Q: What does r2SCAN+U give for monoclinic SrCoAs2O7 (P21/c)?
A: The E_above_hull is 0.0 meV per atom and the ρ_calc is 4.46 g/cm³.